[r2SCAN+rVV10] F-43m InP(110) on Pnma Sr3SiO(100): work of separation = 1.31 J/m², shortest distance across = 2.52 Å
[r2SCAN+rVV10] SrSn2As2(0001) (R-3m) on top of ZrO2(100) (Pca21) (remark: this method failed a lab check: work of separation): work of separation = 0.441 J/m²
[r2SCAN+rVV10] rutile-structured RuO2(101)–CuPd(110) interface: work of separation = 1.90 J/m², work of adhesion (at most twice the metal's surface energy) = 1.90 J/m², contact angle = 92 degrees, spacing = 1.71 Å
[r2SCAN+rVV10] CoSi2(110) (Fm-3m) on top of Ta3N5(001) (Cmcm) (remark: this method failed a lab check: work of separation): work of separation = 1.96 J/m²
[r2SCAN+rVV10] PtSb(10-10) (P63/mmc) on top of MgO2H2(0001) (P-3m1) (remark: this method failed a lab check: work of separation): work of separation = 0.290 J/m²
[r2SCAN+rVV10] AlP(111)A (F-43m) on top of GaAs(111)B (F-43m), coincidence cell 3: work of separation = 2.41 J/m², shortest distance across = 2.42 Å
[r2SCAN+rVV10] Pm-3m ScRh3(111) on C2/m Pt3Si(110): work of separation = 4.45 J/m², shortest distance across = 2.44 Å, contact potential = -1.16 eV
[r2SCAN+rVV10] AlSb(110) (F-43m) on top of GdTaO4(010) (P2/c): work of separation = 0.42 J/m², shortest distance across = 1.84 Å, interface dipole = 0.95 eV
[r2SCAN+rVV10] P42/nmc ZrO2(100) on F-43m CdS(110): work of separation = 0.674 J/m², shortest distance across = 2.24 Å, interface dipole = -1.45 eV
[r2SCAN+rVV10] P4/nmm ZrSiSe(001) on Cmc21 WP2(010): work of separation = 0.337 J/m², shortest distance across = 3.00 Å, contact potential = -0.113 eV
[r2SCAN+rVV10] PtS(110) (P42/mmc) on top of Ca4P2O(110) (I4/mmm), coincidence cell 3: work of separation = 1.56 J/m², shortest distance across = 2.22 Å, interface dipole = 3.03 eV
[r2SCAN+rVV10] HfH2(112) (I4/mmm) on top of TaSi2(10-10) (P6422): work of separation = 3.59 J/m², shortest distance across = 1.93 Å, contact potential = -0.488 eV
[r2SCAN+rVV10] Ag(100) (Fm-3m) on top of MoP(10-10) (P-6m2): work of separation = 1.85 J/m², shortest distance across = 2.40 Å, contact potential = -1.05 eV
[r2SCAN+rVV10] Fm-3m HoAs(100) on Fddd RuGa2(010) (remark: this method failed a lab check: work of separation): work of separation = 1.89 J/m²
[r2SCAN+rVV10] Ti5Si3(10-10) (P63/mcm) on top of Nb3Sn(110) (Pm-3n), coincidence cell 2: work of separation = 5.22 J/m², shortest distance across = 2.52 Å, contact potential = 0.261 eV
[r2SCAN+rVV10] Sr4P2O(001) (I4/mmm) on top of CaO(100) (Fm-3m): work of separation = 0.64 J/m², shortest distance across = 2.55 Å, interface dipole = 1.07 eV
[r2SCAN+rVV10] Ti3Al(0001) (P63/mmc) on top of BaZrN2(001) (P4/nmm) (remark: this method failed a lab check: work of separation): work of separation = 1.35 J/m²
[r2SCAN+rVV10] TaC(100) (Fm-3m) on top of VN(100) (Fm-3m): work of separation = 1.43 J/m², shortest distance across = 1.98 Å, contact potential = 0.0475 eV
[r2SCAN+rVV10] Sn(101) (I41/amd) on top of BAs(111)B (F-43m) (remark: this method failed a lab check: work of separation): work of separation = 1.47 J/m²
[r2SCAN+rVV10] Sc2Te3(001) (Fddd) on top of BiOBr(001) (P4/nmm): work of separation = 0.24 J/m², shortest distance across = 3.43 Å
[r2SCAN+rVV10] I4/mmm K2MgH4(001) on Cmm2 V2MoO8(100): work of separation = 1.27 J/m², shortest distance across = 1.86 Å, interface dipole = -3.46 eV
[r2SCAN+rVV10] BN(110) (F-43m) on top of YAlO3(100) (Pnma): work of separation = 1.87 J/m², shortest distance across = 1.51 Å, interface dipole = 2.22 eV
[r2SCAN+rVV10] Pm-3m YMg(100) on P-6m2 WN(10-10): work of separation = 3.08 J/m², shortest distance across = 2.15 Å, contact potential = -2.07 eV
[r2SCAN+rVV10] ZrO2(001) (tetragonal zirconia type)–V(110) interface (remark: this method failed a lab check: a work of adhesion's change between two substrates): work of separation = 2.99 J/m², work of adhesion (at most twice the metal's surface energy) = 2.99 J/m², contact angle = 89 degrees